Calculated properties

Q: What does DFT-PBEsol give for Zr5AlSn2 (space group I4/mcm)?
A: The net moment is 0.00 μB/formula unit.

Q: What does HISS give for monoclinic Mn$_{2}$Co$_{8}$Al$_{5}$In (space group P2/m, No. 10) (remark: another spin order may be lower)?
A: The net moment is 17.02 μB/formula unit.

Q: What does DFT-r2SCAN give for Sr₃PuN₄ (space group No. 42)?
A: The net moment is 2.0 μB/formula unit.

Task: estimate the vdW-DF2 result for hexagonal Rh$_{3}$Co$_{3}$Al$_{2}$ (space group P$\bar{6}$m2, No. 187) (remark: another spin order may be lower).
Answer: net moment 6.02 μB/formula unit